Compound & Space group & Case & Theory & Remark & Result \\
\hline
Bi₆HfO₈(PO₄)₂ & C2, no. 5 & lead substituting for bismuth, crystallographic site 4c, frac. coords. [0.01, 0, 0.35] & r²SCAN with HSE06 band edges & - & (1+/0) defect level above the top of the valence band 0.71 eV; (1+/0) defect level below the bottom of the conduction band 3.40 eV; (0/1-) defect level above the top of the valence band 0.84 eV; (0/1-) defect level below the bottom of the conduction band 3.27 eV \\
Tl₂InTaS₅ & Cc, no. 9 & - & r2SCAN & - & ρ 6.10 g/cm³; decomposition energy (negative if stable) 55 meV/atom; cohesion energy 4.05 eV atom⁻¹ \\
LuCoPb & P6₃/mmc, no. 194 & - & LDA & doubtful: it includes the strain energy of another functional's geometry & E_f -0.22 eV atom⁻¹ \\
SrLa₂Fe₂O₇ & I4/mmm, no. 139 & - & r²SCAN+U & - & energy above the convex hull 5 meV/atom; ρ 6.22 g/cm³ \\
MgGa₂SnAs₄ & I4̄2m, no. 121 & - & r²SCAN+rVV10 & - & hydrogenic donor binding energy 5.0 meV; donor Bohr radius 107.9 Å; total (electronic + ionic) dielectric constant ε_0 for screening of a point charge 13.3 \\
wurtzite ZnTe & P63mc & Li on Zn's site, in the growth that favours it most & r²SCAN+rVV10 with HSE06 band edges & - & formation energy (charge 0, Fermi level at VBM) 0.83 eV; formation energy (charge -1, Fermi level at VBM) 0.92 eV \\
Zr₃InC₂ MAX phase & - & - & r2SCAN & - & Im ε_inter at ħω = 3 eV 13; Im ε_inter at ħω = 5 eV 9.2 \\
Zr₂FeCo & Fm3̄m, no. 225 & - & r2SCAN & - & average volume per atom 16.4 Å³/atom \\